Lu3Sc3Al2N (Fmm2, No. 42) / HISS / unit-cell volume (Z = 4): 756.8 Å³ / volume per atom: 21.02 Å³
ScMgAu2 (P4/mmm) / AM05 / unit-cell volume (4 atoms): 73.19 Å³
rock-salt ZnO (Fm-3m) / PBEsol+D4 / conventional cell volume: 76.50 Å³ / number of atoms in the cell: 8 / volume per atom: 9.563 Å³
VMoC (I-4m2, No. 119) / PBEsol / unit cell volume (12 atoms): 139.2 Å³ / volume per atom: 11.60 Å³